DFT results

Compound & Space group & Case & Method & Remark & Result \\
\hline
In$_2$CuAsS$_2$ & I$\bar{4}$m2, tetragonal & - & r²SCAN & may be too low, without LO-TO splitting & maximum phonon wavenumber 321 cm⁻¹ \\
Mg7PdC4 & Fd-3m & far pair & PET-OMat-S (machine-learned potential) & - & energy of the pair relative to the two isolated defects -0.682 eV \\
angelellite (Fe$_4$O$_{11}$As$_2$) & - & absolute temperature 600 K & r2SCAN+U & - & phonon thermal conductivity in the a direction inside one 100 nm grain 2.8 W/(m·K); lattice thermal conductivity along the b axis within a single 100 nm grain 3.1 W/(m·K); grain-interior phonon thermal conductivity parallel to c at 100 nm grain size 2.3 W/(m·K) \\
Sn$_6$Ru$_4$Ce & I$\bar{4}$2m, tetragonal & - & r²SCAN & - & Ru-site V$_{zz}$ 4.92 ×10²¹ V/m²; asymmetry parameter η of the Ru EFG tensor 0.00; Ru NQCC (absolute value) 54.7 MHz; highest pure quadrupole resonance frequency of ruthenium 16.4 MHz \\
SrPd(SeO3)2 & C2/c & - & r²SCAN & - & average phonon frequency of the Sr atoms 122 cm⁻¹; average phonon frequency of the Pd atoms 189 cm⁻¹; average phonon frequency of the Se atoms 247 cm⁻¹; average phonon frequency of the O atoms 432 cm⁻¹ \\
AuLuOSe & Cmme, orthorhombic & - & MACE-MPA-0 (machine-learned potential) & - & lowest optical-branch frequency at the BZ center (negative for an imaginary mode) 19.34 cm⁻¹ \\
BaSrAu2Sn & C2 & - & HSE & - & volume 29.2 Å^3/atom \\
CuZr$_4$Sb$_7$ & P4bm, tetragonal & - & r²SCAN & - & mean Zr Bader volume 15.6 Å3; mean Cu Bader volume 15.9 Å3; mean Sb Bader volume 28.3 Å3 \\
Zr$_3$Sc$_5$N$_8$ & R$\bar{3}$m, rhombohedral & - & r²SCAN & - & ε$_2$ at 3 eV excluding the intraband (Drude) term 2.9; ε$_2$ at 5 eV excluding the intraband (Drude) term 5.6 \\
α-quartz SiO2 & P3221 & Al on Si's site & r2SCAN with HSE06 band edges & further charges may be stable & FWHM at room temperature of the luminescence from electron capture by a centre of charge 0 0.87 eV \\
Ga$_8$IrLu$_2$ & P4/mmm, tetragonal & - & r²SCAN & - & theoretical density 9.32 g/cc; formation energy with respect to competing phases 9 meV atom⁻¹; cohesive energy 4.03 eV per atom; N(E$_F$) 0.33 per eV per atom \\
ruthenium tribromide & Pmmn, orthorhombic & - & r2SCAN + spin-orbit coupling & The undoped crystal's own electrons and holes change the coefficient by 10 μV/K or more up to 10²⁰ per cm³ at 300 K, up to 10²¹ at 600 K and up to 10²¹ at 900 K, and the second set's often at heavier doping and lower temperature too. Those values, of which some even have their sign reversed, hang on the gap, and on giving electrons and holes the same relaxation time. r2SCAN usually makes a gap too narrow. HSE06 gives these bands a gap of 1.11 eV; The holes are so heavy that they may hop rather than move in bands, which the calculation assumes & thermoelectric power of the undoped crystal parallel to the c axis at room temperature -132 μV K⁻¹ \\